Simulation summary

RuFeO3 [Amm2, No. 38] by PBEsol (remark: not the ground state) => lowest optical phonon at the zone centre (negative if imaginary) 132.6 cm⁻¹